DFT results

Calculations on Zr2NbMoHg intermetallic in I4mm with r2SCAN+rVV10 yield a volume of the conventional unit cell (10 atoms) of 196.1 Å³. Calculations on HfTi2Fe3 intermetallic in P4/mmm with r²SCAN yield a volume of the conventional unit cell of 81.72 Å³ and a number of atoms in the cell of 6.